Calculated properties

| Crystal | Space group | Functional | Linear dichroism at the O 1s absorption edge [Mb] | BSE core-exciton binding energy of the first O K-edge peak [eV] |
|---|---|---|---|---|
| NaSrDyWO6 | #216 | BSE on r2SCAN | 0.00 | 1.6 |
| CaZrV2O8 | #119 | BSE on r2SCAN | 0.45 | 1.7 |